Within r2SCAN, the orthorhombic TaNi2Ir(001) surface (space group Cmcm, No. 63) (nonmagnetic calculation) is found to have a specific surface energy of 2.47 J m⁻².
Within r2SCAN, Sc3TeSe2 (space group Immm) is found to have a DOS(E_F) of 0.64 per eV per atom.
Within r2SCAN with HSE06 band edges, a missing As atom (v_As) in chernovite (YAsO4) (remark: further charges may be stable) is found to have a (0/1+) CTL above the VBM of 3.06 eV, a (0/1+) CTL below the CBM of 3.06 eV, a (1-/0) CTL above the VBM of 3.39 eV, a (1-/0) CTL below the CBM of 2.72 eV, a (3-/1-) CTL above the VBM of 3.98 eV and a (3-/1-) CTL below the CBM of 2.14 eV.
Within r2SCAN, orthorhombic Sc4PN2 (space group Cmcm, No. 63) is found to have a computed band gap E_g of 0.00 eV.